Computed values

Hf2Ga3 (Fdd2) by DFT (r2SCAN) → unscreened plasma energy of free electrons 3.53 eV, least unscreened plasma energy over polarisations 2.90 eV, lowest plasmon 16.25 eV, sunlight absorbed by an opaque piece 46 %, daylight through a 10 nm film 21 %, width of hyperbolic range 0.00 eV
NiIr (C2/m) by DFT (r2SCAN) → unscreened plasma energy of free electrons 5.69 eV, least unscreened plasma energy over polarisations 3.93 eV, plasmonic quality −ε1/ε2 at 633 nm 0.76, sunlight absorbed by an opaque piece 23 %, daylight through a 10 nm film 12 %, width of hyperbolic range 0.00 eV
La4GeTeSe2 (P2/m) by r²SCAN+rVV10 → unscreened plasma energy of free electrons 3.51 eV, least unscreened plasma energy over polarisations 3.17 eV, lowest plasmon 10.97 eV, sunlight absorbed by an opaque piece 63 %, daylight through a 10 nm film 56 %, width of hyperbolic range 0.00 eV
YScHf2P4 (P2/m) by DFT (r2SCAN) → unscreened plasma energy of free electrons 5.24 eV, least unscreened plasma energy over polarisations 5.05 eV, lowest plasmon 18.38 eV, sunlight absorbed by an opaque piece 52 %, daylight through a 10 nm film 45 %, width of hyperbolic range 0.00 eV
Mg2In (Pnma) by DFT (r2SCAN) → unscreened plasma energy of free electrons 6.62 eV, least unscreened plasma energy over polarisations 6.39 eV, lowest plasmon 11.41 eV, plasmonic quality −ε1/ε2 at 633 nm 1.9, sunlight absorbed by an opaque piece 15 %, daylight through a 10 nm film 17 %
PrRe2 (P63/mmc) by DFT (r2SCAN) → unscreened plasma energy of free electrons 3.62 eV, lowest plasmon 15.38 eV, plasmonic quality −ε1/ε2 at 633 nm 0.16, sunlight absorbed by an opaque piece 34 %, daylight through a 10 nm film 15 %, width of hyperbolic range 0.00 eV
Mg4Au3Bi (R-3m) by DFT (r2SCAN) → unscreened plasma energy of free electrons 6.18 eV, lowest plasmon 10.53 eV, plasmonic quality −ε1/ε2 at 633 nm 1.2, sunlight absorbed by an opaque piece 24 %, daylight through a 10 nm film 24 %, width of hyperbolic range 0.00 eV
Ta3Rh (Pm-3n) by DFT (r2SCAN) → unscreened plasma energy of free electrons 3.75 eV, lowest plasmon 10.47 eV, sunlight absorbed by an opaque piece 35 %, daylight through a 10 nm film 10 %, mean interband ε2 from 800 to 2500 nm 56
Y2SeS (R-3m) by DFT (r2SCAN) → unscreened plasma energy of free electrons 3.97 eV, least unscreened plasma energy over polarisations 2.60 eV, lowest plasmon 2.90 eV, width of clear window above plasmon 0.00 eV, plasmonic quality −ε1/ε2 at 633 nm 1.2, sunlight absorbed by an opaque piece 37 %
YMg9Cu2 (I41/amd) by DFT (r2SCAN) → unscreened plasma energy of free electrons 3.71 eV, least unscreened plasma energy over polarisations 3.04 eV, lowest plasmon 11.16 eV, plasmonic quality −ε1/ε2 at 633 nm 0.87, sunlight absorbed by an opaque piece 25 %, daylight through a 10 nm film 23 %
CmAg5 (F-43m) by DFT (r2SCAN) → unscreened plasma energy of free electrons 3.85 eV, lowest plasmon 9.43 eV, plasmonic quality −ε1/ε2 at 633 nm 0.67, sunlight absorbed by an opaque piece 34 %, daylight through a 10 nm film 32 %, mean interband ε2 from 800 to 2500 nm 45
Fe2Rh3Cu (P4/mmm) by DFT (r2SCAN) → unscreened plasma energy of free electrons 5.18 eV, least unscreened plasma energy over polarisations 4.96 eV, sunlight absorbed by an opaque piece 39 %, daylight through a 10 nm film 14 %, width of hyperbolic range 0.00 eV, mean interband ε2 from 800 to 2500 nm 26
TaCo3 (R-3m) by DFT (r2SCAN) → unscreened plasma energy of free electrons 2.87 eV, least unscreened plasma energy over polarisations 2.67 eV, lowest plasmon 10.91 eV, sunlight absorbed by an opaque piece 41 %, daylight through a 10 nm film 10 %, width of hyperbolic range 0.00 eV
ZnGaSn2 (R3m) by DFT (r2SCAN) → unscreened plasma energy of free electrons 6.82 eV, least unscreened plasma energy over polarisations 6.49 eV, lowest plasmon 13.05 eV, plasmonic quality −ε1/ε2 at 633 nm 1.2, sunlight absorbed by an opaque piece 22 %, daylight through a 10 nm film 18 %
La2Ir3Ge5 (Ibam) by DFT (r2SCAN) → unscreened plasma energy of free electrons 2.44 eV, least unscreened plasma energy over polarisations 2.32 eV, lowest plasmon 16.45 eV, sunlight absorbed by an opaque piece 50 %, daylight through a 10 nm film 29 %, width of hyperbolic range 0.00 eV
K3Tl2O4 (C2/c) by DFT (r2SCAN) → unscreened plasma energy of free electrons 1.99 eV, least unscreened plasma energy over polarisations 0.76 eV, lowest plasmon 1.32 eV, interband onset 2.53 eV, width of clear window above plasmon 1.21 eV, sunlight absorbed by an opaque piece 81 %